tetragonal potassium rubidium lithium telluride (K3RbLi4Te4) (#107) by HSE06 → electron effective mass 0.25 m₀
cubic scandium aluminum oxide (ScAlO3) (#221) by TASK → electron effective mass 0.71 m₀
monoclinic Li2CuP2O7 (#15) by r2SCAN → electron effective mass 49.00 m₀
rhombohedral Co(OH)F (#160) by r2SCAN+U+rVV10 → electron effective mass 0.78 m₀
orthorhombic KHg(CN)2I (#63) by r2SCAN+rVV10 → electron effective mass 0.80 m₀
monoclinic potassium neodymium holmium telluride (K2NdHoTe4) (#10) by r2SCAN+rVV10 → electron effective mass 0.51 m₀
orthorhombic neodymium erbium selenide (NdErSe3) (#63) by r2SCAN+rVV10 → electron effective mass 0.55 m₀
tetragonal tin sulfide (SnS2) (#122) by PBEsol → electron effective mass 0.29 m₀
trigonal manganese uranium iodide (MnUI6) (#162) by r2SCAN+U+rVV10 → electron effective mass 7.60 m₀
Ti2S4Br3Cl (P1) by rVV10 (remark: doubtful) → electron effective mass 2.69 m₀
triclinic AgAuBr2F3 (#2) by r2SCAN → electron effective mass 0.63 m₀
cubic nickel gallium chromium sulfide (NiGaCr4S8) (#216) by r2SCAN → electron effective mass 1.10 m₀
rhombohedral rubidium potassium calcium bromide (Rb3K3CaBr8) (#166) by r2SCAN+rVV10 → electron effective mass 0.41 m₀
orthorhombic SrZnOS (#36) by r2SCAN → electron effective mass 0.30 m₀
monoclinic K2HfCl2F4 (#12) by r2SCAN → electron effective mass 6.20 m₀
monoclinic scandium manganese fluoride (ScMnF5) (#15) by r2SCAN (remark: doubtful) → electron effective mass 2.84 m₀
rhombohedral scandium gallium oxide (ScGaO3) (#148) by r2SCAN → electron effective mass 2.40 m₀
K3CuGe4 (Pmmn) by r2SCAN → electron effective mass 0.49 m₀
monoclinic lanthanum gallium zirconium oxide (LaGaZrO5) (#15) by r2SCAN → electron effective mass 0.67 m₀
dolomite (CaMgC2O6), +1.6% uniaxial strain along [11-20] by optB88-vdW → electron effective mass 2.11 m₀
hexagonal PF5 (#194) by r2SCAN+rVV10 → electron effective mass 0.69 m₀
cubic LiNbIrTl intermetallic (#216) by PBEsol → electron effective mass 0.36 m₀
cubic francium promethium silver bromide (Fr2PmAgBr6) (#225) by r2SCAN+rVV10 → electron effective mass 0.55 m₀
monoclinic silver copper iron oxide (AgCuFeO4) (#12) by r2SCAN+U → electron effective mass 3.10 m₀